Calculated properties

Cu₁₆SiB₁₅NSe₃₁ (P1)
functional: r²SCANh
net magnetic moment: 0.00 μB per formula unit